At the DFT (r2SCAN) level, the (021) surface plane of ZnBa₂Si₂O₇ (C2/c, #15) shows an E_surf of 0.9 J/m².
At the PET-OMAD-S (machine-learned potential) level, the (101) surface plane of intermetallic ScV₂Ga₄ (I4/mmm, #139) (12.0 Å thick layer) shows an E_surf of 1.6 J/m².
At the r2SCAN+rVV10 level, the (001) surface plane of magnesium nickel thorium nitride (MgNi₄Th₆N₁₁) (Immm, #71) (remark: perhaps lowered by a distortion) shows an E_surf of 1.6 J/m².
At the r2SCAN+rVV10 level, the (001) surface of GaSbS3 (Pnma) shows an E_surf of 0.2 J/m².
According to r2SCAN+rVV10, the (211) surface plane of lead lanthanum telluride (PbLa₂Te₄) (I-42d, #122) has an E_surf of 0.6 J/m².
At the DFT (r2SCAN) level, the (211) surface plane of intermetallic CeMg (P4/mmm, #123) (terminated by CeMg over CeMg) shows an E_surf of 0.9 J/m².
At the r2SCAN+rVV10 level, the (0001) surface plane of NaGe₃₀MoTe₈Se₂₄ (R3m, #160) shows an E_surf of 0.3 J/m².
According to r2SCAN+rVV10, the (102) surface plane of Be₂PoTe (I-42d, #122) has an E_surf of 0.5 J/m².
According to DFT (r2SCAN), the (10-11) surface of SrCaSn6 (R-3m) (11.5 Å film) has an E_surf of 0.4 J/m².
At the optB86b-vdW level, the (0001) surface plane of intermetallic Ac₃Bi₂ (R-3m, #166) shows an E_surf of 0.6 J/m².
At the r2SCAN+U level, the (110) surface plane of hetaerolite (zinc manganite) (terminated by half a plane of Zn over 2 O) shows an E_surf of 1.3 J/m².
At the AM05 level, the (0001) surface plane of iron (R-3m, #166) (3.9 Å thick layer) (remark: doubtful: it includes the strain energy of another functional's geometry) shows an E_surf of 3.3 J/m². Measurements on Fe (phase not stated) find a mean surface energy of 2 J/m² (high temperature, creep of wires).